Simulation summary

We ran rev-vdW-DF2 on BaMg₄Sb₂Te₂ [R3̄m] and found that its unit-cell volume (hexagonal axes, Z = 3) is 800.5 Å³.
When LuIn₂Ga [P4/mmm] is calculated with GGA-PBE, the unit cell volume is 90.14 Å³ and the number of atoms in the cell is 4.
When As₂Te₃ [C2/m] is calculated with PBE+D3(BJ), the unit cell volume (Z = 4) is 549.0 Å³.
When In3AlP3As [Cm] is calculated with MACE-MPA-0 (machine-learned potential), the cell volume V is 409.9 Å³, the number of formula units Z is 2 and the volume per atom is 25.62 Å³.
We ran r2SCAN+rVV10 on (B₂P₃H₁₂)(BF₄) [P1] and found that its unit cell volume (Z = 1) is 239.4 Å³ and its volume per atom is 10.88 Å³.
When Ga₂SiSe [I4̄2d] is calculated with r2SCAN+D3(BJ), the unit cell volume (16 atoms) is 368.1 Å³.
When X1-Lu₂SiO₅ is calculated with r²SCAN, the cell volume is 388.8 Å³, the number of formula units Z is 4 and the volume per atom is 12.15 Å³.
We ran N12-SX on Hf₄TeSe₃ [C2] and found that its cell volume V is 322.5 Å³ and its number of atoms in the cell is 16.
We ran r2SCAN+rVV10 on CaSnTe₂ [P4/mmm] and found that its volume of the unit cell is 128.2 Å³, its number of atoms in the cell is 4 and its volume per atom is 32.04 Å³.
When RbCdBiBr₆ [P312] is calculated with GGA-PBEsol, the unit cell volume is 341.0 Å³ and the number of atoms in the cell is 9.
When LiBSe2 [I-42d] is calculated with HSE, the unit cell volume (16 atoms) is 281.6 Å³.
When chalcopyrite AuInS₂ is calculated with TM, the unit cell volume (16 atoms) is 382.2 Å³ and the volume per atom is 23.89 Å³.